DFT results

Q: What does r2SCAN+rVV10 give for orthorhombic AlSbAs2 (Pnma, no. 62)?
A: The volume of the conventional unit cell is 399.5 Å³ and the number of atoms in the cell is 16.

Task: estimate the LDA result for tetragonal Tl2SnTe (I-42d, no. 122).
Answer: unit cell volume 599.8 Å³, number of atoms in the cell 16 and volume per atom 37.49 Å³